First-principles data

crystal  space group  system  functional  remark  result
CuAlTe2  Pm  -  HSE06+SOC  -  undoped conductivity over relaxation time (600 K) 1.1e-05 ×10¹⁸ per Ω m s; undoped conductivity over relaxation time (900 K) 0.0016 ×10¹⁸ per Ω m s
L12 Pd3Sn  -  Ni-on-Pd substitution, sublattice concentration 1/24  DFT (PBEsol)  -  substitution energy 0.61 eV
BaZnGe  P63/mmc  -  r2SCAN meta-GGA  -  shear modulus 33.2 GPa; Young's modulus 80.1 GPa; Poisson ratio 0.21; density 5.52 g/cm³; hydrostatic bulk modulus 45.3 GPa; universal anisotropy index 0.12
BaMnC  P4/nmm  -  r²SCAN+rVV10  -  shear modulus 20.7 GPa; Young's modulus 55.5 GPa; Poisson ratio 0.34; density 5.55 g/cm³; hydrostatic bulk modulus 52.9 GPa; universal anisotropy index 35
Ti3O5  C2/m  -  r²SCAN+U  -  electron density of states mass 3.6 m_e; effective density of conduction states at 300 K 1.7e+20 per cm³; distance to the next conduction band of its spin 0.08 eV; hole mass 3.2 m_e; hole density of states mass 4.7 m_e; effective density of valence states at 300 K 2.5e+20 per cm³
PtSnO4  P2/m  -  r2SCAN meta-GGA  -  electron Frohlich coupling 0.681; electron polaron binding 44 meV; electron polaron mass 0.54 m_e; mean longitudinal polar phonon 64 meV
Ba2Nd2Co4O11  P2/m  -  r²SCAN+U  metallic, and in good metals electrons carry most of the heat  bulk over shear modulus 1.89; longitudinal sound speed 6.02 km/s; transverse sound speed 3.35 km/s; mean sound speed 3.73 km/s; Debye temperature 479 K; minimum lattice thermal conductivity 1.3 W/(m K)
MgAl2S4  R-3m  -  r²SCAN+rVV10  -  gap slope with pressure -24.1 meV/GPa; calculated gap slope with log volume 0.91 eV; hydrostatic bulk modulus 37.9 GPa
La2Rh2H5  Imma  -  r2SCAN meta-GGA  -  wavelength (dip in reflectance) 560 nm; reflectance (dip in reflectance) 28 %
Y2RuPt  P4/mmm  (100) face, a half-occupied layer of RuPt termination above 2 Y  r2SCAN meta-GGA  -  outer atoms move out from slab middle (Ru) -0.53 Å; outer atoms move out from slab middle (Pt) -0.20 Å
BaCaF4  P4/mmm  -  HSE06 hybrid DFT  -  calculated least direct gap 8.49 eV; calculated band gap with spin-orbit coupling 8.19 eV
CrV2O4  I4_1/a  -  r²SCAN+U  -  electron density of states mass 4.7 m_e; effective density of conduction states at 300 K 2.5e+20 per cm³; distance to the next conduction band of its spin 0.00 eV; distance to the conduction bottom of the other spin 0.30 eV; hole mass 4.3 m_e; hole density of states mass 6.7 m_e